r²SCAN with HSE06 band edges predicts that a native boron interstitial in B₂AsP (No. 115) (remark: further charges may be stable) has a number of unpaired electrons (q = +1) of 0.00, a number of unpaired electrons (q = 0) of 1 and a number of unpaired electrons (q = -1) of 0.00.
r²SCAN+rVV10 with HSE06 band edges predicts that Eu on W's site in WMoSe4 (Cmm2) has a number of unpaired electrons (q = 0) of 5, a number of unpaired electrons (q = -1) of 6, a number of unpaired electrons (q = -2) of 7 and a number of unpaired electrons (q = -3) of 8.